{"compound": "monoclinic ZrW2TiC4", "space_group": "No. 12", "method": "DFT (PBE)", "unit cell volume [Å³]": 175.2, "number of atoms in the cell": 16}
{"compound": "HfZrTiSiS8", "space_group": "I-4", "method": "AM05", "unit cell volume [Å³]": 449.6, "number of formula units Z": 2, "volume per atom [Å³]": 18.73}
{"compound": "orthorhombic Na3PS4", "space_group": "No. 31", "method": "AM05", "unit cell volume [Å³]": 423.8, "number of formula units Z": 2}
{"compound": "trigonal BHS", "space_group": "No. 156", "method": "r2SCAN meta-GGA", "unit cell volume (Z = 1) [Å³]": 40.68}
{"compound": "rhombohedral Pb3SnSe3Te", "space_group": "No. 160", "method": "r2SCAN+rVV10", "unit cell volume (hexagonal axes) [Å³]": 711.7, "number of atoms in the cell": 24}
{"compound": "orthorhombic Li2TaO3", "space_group": "No. 71", "method": "r2SCAN meta-GGA", "unit cell volume [Å³]": 109.2, "number of atoms in the cell": 12}
{"compound": "Sn2TiSe4Te2", "space_group": "C2/m", "method": "rVV10", "unit cell volume [Å³]": 517.8, "number of atoms in the cell": 18, "volume per atom [Å³]": 28.77}
{"compound": "orthorhombic Ti4Al2Bi", "space_group": "No. 69", "method": "r2SCAN meta-GGA", "unit cell volume [Å³]": 1079, "number of atoms in the cell": 56}
{"compound": "monoclinic InAl7N5AsP2", "space_group": "No. 6", "method": "DFT (PBEsol)", "unit cell volume [Å³]": 231.1, "number of formula units Z": 1}
{"compound": "Lu2SI2", "space_group": "R-3m", "method": "r2SCAN+rVV10", "unit cell volume (hexagonal axes, 15 atoms) [Å³]": 416.2}
{"compound": "Ba5AuO", "space_group": "C2/c", "method": "r2SCAN meta-GGA", "unit cell volume [Å³]": 1467, "number of atoms in the cell": 28}
{"compound": "tetragonal Sr2Rh2GeSi", "space_group": "No. 99", "method": "r2SCAN meta-GGA", "unit cell volume [Å³]": 150.9, "number of formula units Z": 1}